{"compound": "ZrNbSi2Sb2", "space_group": "P4mm", "method": "PBEsol", "cell volume [Å³]": 112.8, "number of formula units Z": 1}
{"compound": "SbAsClF7", "space_group": "P-1, no. 2", "method": "r2SCAN+D4", "cell volume [Å³]": 342.2, "number of formula units Z": 2}
{"compound": "cesium tin bromide", "space_group": "R-3c, no. 167", "method": "LDA", "cell volume (hexagonal axes) [Å³]": 1077, "number of atoms in the cell": 30}
{"compound": "MnCoNi6", "space_group": "Pmm2, no. 25", "method": "MACE-MPA-0 (machine-learned potential)", "cell volume (Z = 1) [Å³]": 89.34}
{"compound": "LaYGeCl2", "space_group": "P3m1, no. 156", "method": "r2SCAN+rVV10", "cell volume [Å³]": 140.3, "number of formula units Z": 1}
{"compound": "BaMoO4", "space_group": "Ia-3d", "method": "r2SCAN+U+rVV10", "cell volume (144 atoms) [Å³]": 2726, "volume per atom [Å³]": 18.93}
{"compound": "NaTlTe2", "space_group": "P-6m2, no. 187", "method": "PBEsol", "cell volume [Å³]": 137.1, "number of atoms in the cell": 4, "volume per atom [Å³]": 34.27}
{"compound": "Fr2CaCl4", "space_group": "I4/mmm, no. 139", "method": "r2SCAN+rVV10", "cell volume (14 atoms) [Å³]": 501.2}